At the DFT (r2SCAN) level, Ti2GeC MAX phase shows a net magnetic moment μ of 0.00 μ_B/atom. At the r²SCAN+rVV10 level, triclinic C10H10Cl3MnN2O (space group P-1, #2) shows a net magnetic moment μ of 0.00 μ_B/atom. According to DFT (r2SCAN), Na2W2O7 (space group Ima2) has a net magnetic moment μ of 0.00 μ_B/atom. At the r²SCAN+U+rVV10 level, CsSrFe2Br8 (space group P-1) shows a net magnetic moment μ of 0.00 μ_B/atom. According to r²SCAN+U, trigonal NaCoScCl6 (space group P-31c, #163) has a net magnetic moment μ of 0.33 μ_B/atom. At the DFT (r2SCAN) level, hexagonal La3NpO6Cl3 (space group P6_3/m, #176) shows a net magnetic moment μ of 0.00 μ_B/atom. At the MGGAC level, ErNi2Ge2 (space group I4/mmm) shows a net magnetic moment μ of 0.56 μ_B/atom. At the DFT (r2SCAN) level, tetragonal FeCo7 (space group P4/mmm, #123) shows a net magnetic moment μ of 2.03 μ_B/atom.